DFT results

Crystal  Symmetry  Case  Method  50% thermal conductivity accumulation frequency at 100 nm grain size [cm⁻¹]  90% thermal conductivity accumulation frequency at 100 nm grain size [cm⁻¹]
Ba₃InB₃O₉  R3̄, rhombohedral  at T = 600 K  r²SCAN  47  126
ScCaS₂F  P4/nmm, tetragonal  at T = 300 K  r²SCAN  118  244
IrSc₂BiO₈  Cmmm, orthorhombic  at T = 300 K  r²SCAN  104  254
NiP2O6  C2/c  at 600 K  r²SCAN+U  127  722
PbGeP₂O₈  C2/c, monoclinic  at T = 600 K  r²SCAN  166  637
SrLiBO₃  P2₁/c, monoclinic  at T = 300 K  r²SCAN  67  139
La2CoCrO6  R-3  at 600 K  r²SCAN+U  102  382
Ba3YPtRuO9  C2/m  at 600 K  r²SCAN  54  251
Sn₂PtRuTa₂  I4̄2d, tetragonal  at T = 600 K  r²SCAN  67  133
Ba₇Cl₂F₁₂  P6̄, hexagonal  at T = 300 K  r²SCAN  41  112
Ni4Nb2O9  Pbcn  at 600 K  r²SCAN+U  73  183
AgCe₃SiS₇  P6₃, hexagonal  at T = 600 K  r²SCAN  44  96
β-zirconium molybdate  -  at T = 600 K  r²SCAN  106  693
VP₂O₇  Fdd2, orthorhombic  at T = 600 K  r²SCAN+U  111  740
UTm₆O₁₂  R3̄, rhombohedral  at T = 300 K  r²SCAN  59  229
LaGaOS2  Pbcm  at 300 K  r²SCAN  69  366